Simulation summary

Formula	Symmetry	Method	Remark	Result
BeHgZn2S4	R3m	LDA	-	conventional cell volume (hexagonal axes) 451.0 Å³; number of atoms in the cell 24
BiCl$_{2}$F	#123	r2SCAN	-	conventional cell volume (Z = 1) 131.5 Å³; volume per atom 32.89 Å³
Y$_{4}$Sb$_{3}$S	#166	r2SCAN+rVV10	-	conventional cell volume (hexagonal axes) 655.0 Å³; number of atoms in the cell 24
LaSbTi$_{2}$O$_{6}$	#146	PET-OMat-S (machine-learned potential)	-	conventional cell volume (hexagonal axes, Z = 3) 386.4 Å³
Pb7Bi4Se13	C2/m	RPBE	it relaxed far from the starting structure	conventional cell volume 1566 Å³; number of atoms in the cell 48; volume per atom 32.63 Å³
rock-salt CoO	-	r2SCAN+U+rVV10	-	conventional cell volume (Z = 4) 76.64 Å³; volume per atom 9.580 Å³
Ca4N2HCl	R-3m	r2SCAN+SOC	-	conventional cell volume (hexagonal axes, Z = 3) 418.6 Å³
Co2Pt5Ni3	C2/m	EAM (force field)	-	conventional cell volume (20 atoms) 254.5 Å³
Mn4CoRu	Cmmm	r2SCAN	-	conventional cell volume (12 atoms) 158.4 Å³; volume per atom 13.20 Å³
Cs$_{2}$Co$_{2}$O$_{5}$	#173	r2SCAN+U	-	conventional cell volume (Z = 2) 416.0 Å³; volume per atom 23.11 Å³
LaInGa	#187	PBEsol	-	conventional cell volume 77.14 Å³; number of atoms in the cell 3
BaFeAlO$_{4}$	#173	r2SCAN+U	-	conventional cell volume 219.8 Å³; number of atoms in the cell 14
Mg$_{5}$IrPt$_{4}$	#123	r2SCAN	-	conventional cell volume (10 atoms) 152.6 Å³
Nb$_{2}$WMo	#225	OFR2	-	conventional cell volume 264.0 Å³; number of formula units Z 4
CaCdZnSe$_{3}$	#44	PET-OMAD-S (machine-learned potential)	-	conventional cell volume (Z = 2) 335.1 Å³
TiGe2O4	P42/mbc	r2SCAN	-	conventional cell volume 386.1 Å³; number of formula units Z 4
RaSr$_{2}$F$_{6}$	#139	r2SCAN	-	conventional cell volume 322.5 Å³; number of formula units Z 2
Ta	#229	r2SCAN	-	conventional cell volume 36.34 Å³; number of atoms in the cell 2
Co3PtSi4	R3	GFN1-xTB (tight binding)	-	conventional cell volume (hexagonal axes, 24 atoms) 301.8 Å³
Ba(BF4)2	C2/m	r2SCAN	-	conventional cell volume 277.2 Å³; number of formula units Z 2
Ba$_{2}$NiO$_{4}$	#139	MACE-MPA-0 (machine-learned potential)	-	conventional cell volume 217.0 Å³; number of atoms in the cell 14
WC-type NbN	#187	PBEsol	-	conventional cell volume (2 atoms) 21.32 Å³
HoPt$_{2}$	#227	MS2	-	conventional cell volume 431.3 Å³; number of formula units Z 8
Li$_{2}$BeZnSb$_{2}$	#122	r2SCAN	-	conventional cell volume 446.9 Å³; number of atoms in the cell 24